Computed values

r²SCAN+U predicts that triclinic Mo₅Fe₄NaO₂₀ (P1̄, triclinic) has a cell volume V of 861.0 Å³, a number of atoms in the cell of 60 and a volume per atom of 14.35 Å³.
DFT-PBEsol predicts that hexagonal InKO₂ (P6₃/mmc, hexagonal) has a cell volume V of 114.9 Å³ and a number of atoms in the cell of 8.
DFT-PBEsol predicts that AlGa2PAs2 (P1) has a cell volume V (18 atoms) of 393.8 Å³ and a volume per atom of 21.88 Å³.
hybrid DFT (HSE06) predicts that rhombohedral Ca₂Sr₃Ba₃Na₂B₆N₁₂ (R3̄m, rhombohedral) has a cell volume V (hexagonal axes) of 1347 Å³, a number of formula units Z of 3 and a volume per atom of 16.03 Å³.
PET-MAD-S 1.6 (machine-learned potential) predicts that monoclinic SnIn₂ZnN₄ (Pm, monoclinic) has a cell volume V (8 atoms) of 116.6 Å³.
DFT (LDA) gives CSi7 (Pmm2) a cell volume V (Z = 1) of 135.4 Å³.
DFT (r2SCAN) gives hexagonal TaCuS₂ (P6₃/mmc, hexagonal) a cell volume V (Z = 2) of 141.8 Å³.
hybrid DFT (HSE06) predicts that monoclinic Ga₃Al₃S₆TeSe₂ (Cm, monoclinic) has a cell volume V of 713.8 Å³ and a number of formula units Z of 2.